{"formula": "NiPd2Co intermetallic", "sg": "I4/mmm", "xc": "r2SCAN", "remark": "doubtful: it relaxed to a cell whose proportions differ from the given one's by over 8%", "total spin moment per formula unit [μB]": 3.63}
{"formula": "SrYO2", "sg": "R-3m", "xc": "r2SCAN", "total magnetic moment [μB per formula unit]": 0.00}
{"formula": "ScRhSi (scandium rhodium silicide)", "sg": "Pnma", "xc": "PBEsol", "total spin moment [μB per formula unit]": 0.00}
{"formula": "Nb6VAu intermetallic", "sg": "Cmmm", "xc": "r2SCAN", "net magnetic moment [μB per formula unit]": 0.67}
{"formula": "LiAlS2 (lithium aluminum sulfide)", "sg": "P1", "xc": "r2SCAN", "magnetic moment [μB/formula unit]": 0.00}
{"formula": "ErCd", "sg": "Pm-3m", "xc": "PBEsol", "remark": "another spin order may be lower", "magnetic moment [μB per formula unit]": 2.38}
{"formula": "ZrCu4Sn intermetallic", "sg": "F-43m", "xc": "PBE", "total spin moment per formula unit [μB]": 0.00}
{"formula": "Ag2WO4 (silver tungsten oxide)", "sg": "Cc", "xc": "r2SCAN", "magnetic moment [μB/formula unit]": 0.00}
{"formula": "Li6FeBr6Cl2", "sg": "I4/mmm", "xc": "r2SCAN+U", "net magnetic moment per formula unit [μB]": 0.00}
{"formula": "Fe3GaSe2 (iron gallium selenide)", "sg": "P63/mmc", "xc": "r2SCAN", "remark": "the magnetic order is undecided", "total magnetic moment [μB per formula unit]": 8.41}
{"formula": "MnPtSe4", "sg": "C2/m", "xc": "PBEsol+SOC", "remark": "not the ground state", "total spin moment [μB/formula unit]": 2.92}
{"formula": "Fe3N4 (iron nitride)", "sg": "Fd-3m", "xc": "PBE", "remark": "another spin order may be lower", "total magnetic moment [μB per formula unit]": 2.90}
{"formula": "FePtTe4 (iron platinum telluride)", "sg": "P2/m", "xc": "r2SCAN+rVV10", "magnetic moment [μB/formula unit]": 0.00}
{"formula": "TiRu3B2 (titanium ruthenium boride)", "sg": "P63/mcm", "xc": "r2SCAN", "remark": "the magnetic order is undecided", "total magnetic moment [μB per formula unit]": 0.22}
{"formula": "ZnBe2Te3", "sg": "P3m1", "xc": "r2SCAN+rVV10", "total spin moment [μB/formula unit]": 0.00}
{"formula": "CoPt3Ni3 intermetallic", "sg": "Imm2", "xc": "r2SCAN-L", "remark": "another spin order may be lower", "magnetic moment [μB per formula unit]": 5.09}
{"formula": "Mn7Fe4CuO16 (manganese iron copper oxide)", "sg": "C222", "xc": "PBE+U", "remark": "another spin order may be lower", "net moment per formula unit [μB]": 19.99}
{"formula": "Fe2NiB2 (iron nickel boride)", "sg": "P4/mbm", "xc": "HISS", "magnetic moment [μB/formula unit]": 5.61}
{"formula": "RhPSe", "sg": "P213", "xc": "r2SCAN+rVV10", "magnetic moment [μB/formula unit]": 0.00}
{"formula": "Ti3Mg5 intermetallic", "sg": "Pmmm", "xc": "TM", "remark": "another spin order may be lower", "total magnetic moment [μB/formula unit]": 2.80}
{"formula": "Sr6FeRh3O12 (strontium iron rhodium oxide)", "sg": "R32", "xc": "r2SCAN+U", "remark": "the magnetic order is undecided", "total spin moment [μB/formula unit]": 5.00}
{"formula": "Nb3P2N2", "sg": "P-6m2", "xc": "r2SCAN", "magnetic moment [μB/formula unit]": 0.00}
{"formula": "PbBi2Te4 (lead bismuth telluride)", "sg": "R-3m", "xc": "HSE06+D3", "total spin moment per formula unit [μB]": 0.00}
{"formula": "FeAl2Ge (iron aluminum germanide)", "sg": "P21/m", "xc": "r2SCAN", "magnetic moment [μB per formula unit]": 0.00}
{"formula": "YCu3O4 (yttrium copper oxide)", "sg": "Pm-3n", "xc": "PBE", "total magnetic moment per formula unit [μB]": 0.00}
{"formula": "La4Lu", "sg": "R-3m", "xc": "r2SCAN+rVV10", "net magnetic moment [μB/formula unit]": 0.00}
{"formula": "Fe5Si (iron silicide)", "sg": "Cmmm", "xc": "r2SCAN+rVV10", "total spin moment [μB/formula unit]": 12.59}
{"formula": "ErZrBi intermetallic", "sg": "P4/nmm", "xc": "PBEsol", "remark": "doubtful: the cells may be in different spin or electronic states, so their differences needn't come from the stated change; another spin order may be lower", "net magnetic moment [μB/formula unit]": 2.41}
{"formula": "TaO(PO4)", "sg": "Imm2", "xc": "HSE06", "magnetic moment per formula unit [μB]": 0.00}
{"formula": "KAs3O6", "sg": "P21", "xc": "HSEsol", "magnetic moment [μB/formula unit]": 0.00}
{"formula": "SrFeRuO6 (strontium iron ruthenium oxide)", "sg": "P-31m", "xc": "MGGAC", "remark": "doubtful: the run may have ended in a false, metastable or unconverged electronic or spin state; another spin order may be lower", "total spin moment [μB/formula unit]": 5.83}
{"formula": "KSrBi intermetallic", "sg": "P63/mmc", "xc": "r2SCAN+rVV10", "net moment [μB/formula unit]": 0.00}